Computed values

When Hf$_{2}$TeS$_{6}$ [C2/m] is calculated with r2SCAN+rVV10, the frequency of the highest phonon mode is 332 cm^-1, the highest longitudinal-optic mode frequency at the Brillouin zone centre is 329 cm^-1, the first moment of the normalized phonon density of states is 198 cm^-1, the Debye temperature from the mean phonon frequency is 380 K, the maximum phonon gap width Δω$_{max}$ is 0 cm^-1 and the phonon zero-point energy E$_{ZP}$ is 36.8 meV/atom.
We ran BEEF-vdW, on RPBE's structures on the (130) V$_{4}$SiC$_{2}$ surface [Cmcm] and found that its adsorption energy ΔE$_{ads}$ of CO calculated with the BEEF-vdW functional is -1.54 eV.
We ran PBEsol on Ga$_{2}$Al$_{2}$AsBi$_{3}$ [P3m1] (with the lattice vectors of Ga$_{2}$Al$_{2}$AsSb$_{3}$) and found that its lowest optical phonon frequency at Γ (imaginary shown as negative) is 16.77 cm^-1.
We ran BEEF-vdW on Ta$_{4}$Cr$_{3}$ [P6/mmm] (+2.4% uniaxial strain parallel to [0001]) and found that its electronic density of states near the Fermi level (within about 0.2 eV) is 0.827 states/eV per atom, its strain energy is 8.503 meV/atom and its applied uniaxial stress (σ > 0 for tension) is 7.305 GPa.